First-principles data

monoclinic ZrSi₂O₆ [C2/c], holes / r²SCAN+SOC / maximum S²σ/τ at 300 K: 14 ×10¹⁰ W/(m K² s) / maximum S²σ/τ at 600 K: 22 ×10¹⁰ W/(m K² s) / maximum S²σ/τ at 900 K: 23 ×10¹⁰ W/(m K² s)
hexagonal Ti₂SiC [P6₃/mmc], (101̄1) facet / r²SCAN / specific surface energy: 2.26 J/m^2
BaAgBi₀.₅P₀.₅ [P6₃/mmc], random alloy / r²SCAN+rVV10 / atomic volume: 29.2 Å3/atom
VCo4Al5 [P4/mmm] / r²SCAN+SOC / V orbital moment for magnetization along the c axis: -0.015 μ_B / orbital contribution to the V magnetic moment with spins oriented along the a axis: -0.018 μ_B
orthorhombic CeCsBr₄ [Cmcm] / r²SCAN+U / barycentre of the filled part of the Br 4p band referenced to the valence band edge Ev: -2.08 eV
trigonal Sn₆MgBa₂ [P3̄m1] / r²SCAN / N(EF) including spin-orbit coupling: 0.40 per eV per atom
3R-MoSe₂ [R3m], substitutional oxygen on the selenium site, site 3a at 0 0 0.25, in the growth that favours it most / r²SCAN+rVV10 with HSE06 band edges / formation energy (charge 0, Fermi level at VBM): 0.61 eV
K3Mg2ZnF9 [P-3m1] / r²SCAN / number of electrons in occupied 3p states per K atom: 6.0 / barycentre of the filled part of the K 3p band referenced to the valence band edge Ev: -9.87 eV / number of electrons in occupied 3d states per Zn atom: 10 / barycentre of the filled part of the Zn 3d band referenced to the valence band edge Ev: -2.38 eV / number of electrons in occupied 2p states per F atom: 5.8 / barycentre of the filled part of the F 2p band referenced to the valence band edge Ev: -1.82 eV